Compound & Space group & Functional & Result \\
\hline
Sc$_{4}$Nb$_{2}$Ga$_{3}$C$_{3}$ & C2/c & r2SCAN meta-GGA & energy above the ground-state hull 28 meV/atom; cohesive energy E$_{c}$ 5.74 eV atom⁻¹; density of states at the Fermi energy 0.37 per eV per atom; band-structure Sommerfeld coefficient γ$_{band}$ 10.6 mJ/(mol K²); ρ$_{calc}$ 5.29 g/cm3 \\
HfCoBN & P4/nmm & r2SCAN meta-GGA & energy above the ground-state hull 117 meV/atom; cohesive energy E$_{c}$ 6.55 eV atom⁻¹; density of states at the Fermi energy 0.47 per eV per atom; band-structure Sommerfeld coefficient γ$_{band}$ 4.44 mJ/(mol K²); ρ$_{calc}$ 11 g/cm3; formation energy with SOC -1.026 eV atom⁻¹ \\
La$_{8}$CoSn$_{2}$ & C2/m & r2SCAN meta-GGA & energy above the ground-state hull 42 meV/atom; cohesive energy E$_{c}$ 4.27 eV atom⁻¹; density of states at the Fermi energy 0.80 per eV per atom; band-structure Sommerfeld coefficient γ$_{band}$ 20.9 mJ/(mol K²); ρ$_{calc}$ 6.85 g/cm3; formation energy with SOC -0.390 eV atom⁻¹ \\
Ge14Si17P & Pm & r2SCAN meta-GGA & energy above the ground-state hull 34 meV/atom; cohesive energy E$_{c}$ 4.26 eV atom⁻¹; density of states at the Fermi energy 0.10 per eV per atom; band-structure Sommerfeld coefficient γ$_{band}$ 7.7 mJ/(mol K²); ρ$_{calc}$ 3.76 g/cm3 \\
SrLaMnO$_{4}$ & Cmcm & r2SCAN+U & energy above the ground-state hull 9 meV/atom; density of states at the Fermi energy 0.14 per eV per atom; band-structure Sommerfeld coefficient γ$_{band}$ 2.31 mJ/(mol K²); ρ$_{calc}$ 6.07 g/cm3 \\
Ta$_{2}$IrS$_{6}$ & C2/m & r2SCAN+rVV10 & energy above the ground-state hull 59 meV/atom; cohesive energy E$_{c}$ 5.71 eV atom⁻¹; density of states at the Fermi energy 0.14 per eV per atom; band-structure Sommerfeld coefficient γ$_{band}$ 2.97 mJ/(mol K²); ρ$_{calc}$ 7.02 g/cm3; formation energy with SOC -0.955 eV atom⁻¹ \\
EuAu$_{2}$Cl$_{8}$ & I422 & r2SCAN+rVV10 & energy above the ground-state hull 5 meV/atom; cohesive energy E$_{c}$ 3.03 eV atom⁻¹; density of states at the Fermi energy 0.55 per eV per atom; band-structure Sommerfeld coefficient γ$_{band}$ 14.3 mJ/(mol K²); ρ$_{calc}$ 4.90 g/cm3; formation energy with SOC -1.174 eV atom⁻¹ \\
LiTeI$_{4}$ & Cccm & r2SCAN+rVV10 & energy above the ground-state hull 34 meV/atom; cohesive energy E$_{c}$ 2.18 eV atom⁻¹; density of states at the Fermi energy 0.15 per eV per atom; band-structure Sommerfeld coefficient γ$_{band}$ 2.10 mJ/(mol K²); ρ$_{calc}$ 4.88 g/cm3; formation energy with SOC -0.512 eV atom⁻¹ \\